First-principles data

| Formula | Symmetry | System | experiment | Method | Remark | Result |
|---|---|---|---|---|---|---|
| ordered Sc2Hf0.5Ti0.5Ir3 | C2/m, No. 12 | - | - | DFT-r2SCAN | without LO-TO splitting | highest-frequency Γ mode without LO–TO splitting 294 cm⁻¹ |
| a-Al2O3/Sn3Ti interface | - | - | - | DFT-r2SCAN | a learned potential made the glass | Φm of the separated electrode 4.14 eV; ideal work of separation with unrelaxed surfaces 0.596 J/m2 |
| CuCa2 | Pnma, No. 62 | - | - | r2SCAN+rVV10 | - | bulk modulus K 26 GPa |
| ordered Ta0.5Nb1.5TiC3 (100) | C2/m, No. 12 | 9.3 Å film | - | DFT-r2SCAN | - | electron work function 3.79 eV |
| Sr3O5C | I4/mcm, No. 140 | O-site N (N_O), site 16l at 0.12 0.62 0.33 | - | r2SCAN with HSE06 band edges | - | zero-phonon line for electron capture in charge state 0 4.27 eV; lattice relaxation energy for electron capture by the 0 charge state 1.26 eV; mean phonon energy ħω for electron capture at q = 0 78 meV; configuration-coordinate crossing-point barrier for electron capture by the 0 charge state 1.80 eV; luminescence peak if a centre of charge 0 captures an electron radiatively 3.01 eV; PL band width W(300 K) for electron capture by the 0 state 0.77 eV |
| NaAt·2H2O | P-1 | - | - | r2SCAN+rVV10 | - | principal EFG component Vzz at the Na site -0.86 ×10²¹ V/m²; EFG asymmetry parameter η at the Na site 0.19; Na NQCC (absolute value) 2.17 MHz; maximum sodium nuclear quadrupole resonance (NQR) frequency 1.09 MHz; principal EFG component Vzz at the At site 8.31 ×10²¹ V/m²; EFG asymmetry parameter η at the At site 0.71 |
| MnGeS3O12 | R3c, No. 161 | - | - | r2SCAN+U | - | calculated energy band gap 2.60 eV |
| GaScLa | Pnma, No. 62 | - | - | DFT-r2SCAN | - | mean Bader charge on lanthanum atoms 1.03 e; mean Bader charge on scandium atoms 1.26 e; mean Bader charge on gallium atoms -2.29 e |
| SnTi2O6 | P-31m, No. 162 | Sn-on-Ti antisite defect (Sn_Ti), in the growth that favours it most | - | r2SCAN with HSE06 band edges | - | formation energy with the Fermi level at midgap 0.67 eV |
| InZnRhBa | R3m, No. 160 | - | - | DFT-r2SCAN | - | density of states at the Fermi level 0.83 per eV per atom |
| ordered Hf0.5Ti0.5N | Pmmn, No. 59 | - | - | PET-OMat-S (machine-learned potential) | - | G_Hill 142.6 GPa; VRH-averaged elastic modulus E 359.6 GPa; Poisson's ratio (Hill) 0.261; longitudinal wave velocity of the polycrystalline aggregate 6.701 km/s; S-wave velocity of the polycrystalline material 3.811 km/s; Debye temperature derived from elastic moduli 571.4 K |
| VRbCl6 | C2/m, No. 12 | - | - | DFT-PBEsol | - | E_form -1.30 eV per atom |
| Ba3Sb2 | R-3c, No. 167 | - | Ba3Sb2 (phase not stated): formation enthalpy -175 kcal/mol (298 K) | r2SCAN+rVV10 | - | E_hull 109 meV atom⁻¹; cohesive energy Ec 3.64 eV per atom; volumetric mass density 4.25 g cm⁻³; ΔEf with SOC -1.193 eV per atom |
| AgRh5Sc6 | Immm, No. 71 | - | - | DFT-r2SCAN | - | worst-axis ρ0λ 19.9 ×10⁻¹⁶ Ω m² |
| SrGeN2O8 | C2/m, No. 12 | - | - | MACE-MPA-0 (machine-learned potential) | - | min. optical phonon freq. at Γ (imag. as negative) -313.2 cm⁻¹ |
| SnGaNa | P63mc, No. 186 | - | - | r2SCAN+rVV10 | - | bulk modulus K 44 GPa |
| VCuRb2O4 | F-43m, No. 216 | - | - | DFT-r2SCAN | - | average volume per atom 18.6 Å³/atom |
| Mg6Se5S | C2/m, No. 12 | - | - | DFT-r2SCAN | - | hole mass 4° off the bc-plane normal 0.68 m_0; hole effective mass along [010] 0.95 m_0; hole band mass in a direction inclined at 4° to [001] 1.2 m_0 |
| Rh4TaY2Ge3 | P-4m2, No. 115 | - | - | DFT-r2SCAN | - | elastic tensor component C11 201 GPa; elastic tensor component C12 134 GPa; elastic tensor component C13 137 GPa; elastic tensor component C33 208 GPa; elastic tensor component C44 36.8 GPa; elastic tensor component C66 77.1 GPa |
| W31Ba | Fm-3m, No. 225 | - | - | DFT-r2SCAN | - | E_form 0.24 eV per atom |
| PbP2O6 | P21/c | - | - | DFT-r2SCAN | - | O 2p PDOS per atom integrated over occupied states 5.0; band center ε_2p − E_VBM of occupied O states -3.13 eV |
| a-HfO2/crystalline CuTa interface, interfacial oxygen 2 nm⁻² | - | - | - | DFT-r2SCAN | a learned potential made the glass; this method failed its lab check | eWF 4.112 eV |
| Co4V3ZrGe4 | Pm, No. 6 | on the lattice of V3WCo4Ge4 | - | N12 | - | electronic density of states near the Fermi level (within about 0.4 eV) 0.862 states/eV per atom |
| NiTi2B2 | P4/mbm, No. 127 | on the lattice of Ti2RuB2 | - | optB86b-vdW | - | electronic density of states near the Fermi level (within about 0.2 eV) 0.895 states/eV per atom |
| Y2ZrCu4Si4 | Immm | - | - | DFT-r2SCAN | - | R at λ = 450 nm 51 %; R at λ = 550 nm 50 %; R at λ = 633 nm 47 %; R at λ = 650 nm 47 % |
| ordered CuAlTe0.5Se1.5 | C2, No. 5 | Cu-site Co (Co_Cu) | - | r2SCAN with HSE06 band edges | further charges may be stable | unpaired electron count at charge +1 3; unpaired electron count at charge 0 2 |
| C12H12CuN4O4 | C2/c | - | - | r2SCAN+rVV10 | - | elastic tensor component C11 37.4 GPa; elastic tensor component C12 16.2 GPa; elastic tensor component C13 13.5 GPa; elastic tensor component C22 25.5 GPa; elastic tensor component C23 11.8 GPa; elastic tensor component C33 19.2 GPa |
| HfLa3P5 | P63/mcm, No. 193 | - | - | DFT-r2SCAN | - | elastic tensor component C11 148 GPa; elastic tensor component C12 56.6 GPa; elastic tensor component C13 49.1 GPa; elastic tensor component C33 119 GPa; elastic tensor component C44 49.5 GPa |
| SnAuMg4 | R-3m, No. 166 | - | - | DFT-r2SCAN | - | unscreened plasma frequency 5.10 eV; √⟨v_F²⟩ 7.96 ×10⁵ m/s; product of electrical resistivity ρ and carrier mean free path λ 16.5 ×10⁻¹⁶ Ω m²; smallest intraband plasma frequency 5.05 eV; ħω_p (max) 5.20 eV; ρ × λ (best axis) 15.8 ×10⁻¹⁶ Ω m² |
| InTeSe | P21/c, No. 14 | - | - | r2SCAN+rVV10 | - | elastic tensor component C46 4.7 GPa |
| Zn5Pt6Co | Immm, No. 71 | - | - | DFT-r2SCAN | - | Co 3d PDOS per atom integrated over occupied states 7.6; barycentre of the filled part of the Co 3d band referenced to the Fermi energy -2.62 eV; Pt 5d PDOS per atom integrated over occupied states 9.3; barycentre of the filled part of the Pt 5d band referenced to the Fermi energy -3.39 eV; Zn 3d PDOS per atom integrated over occupied states 10; barycentre of the filled part of the Zn 3d band referenced to the Fermi energy -7.36 eV |
| interface of AlAs1−xSbx (x = 0.4375) with GaAs1−xSbx (x = 0.625) (substrate: InP(001)) | - | - | - | HSE06 with spin–orbit coupling | - | CBM of the second layer relative to the first layer -0.263 eV; VBM of the first layer relative to the second layer -0.641 eV; calculated bandgap of the first layer 1.55 eV; calculated bandgap of the second layer 0.648 eV |